Simulation summary

Compound; Space group; Functional; dNN(V–Fe) [angstrom]; dNN(Hf–Fe) [angstrom]
orthorhombic intermetallic HfVFe; Imma; r2SCAN; 2.52; 2.92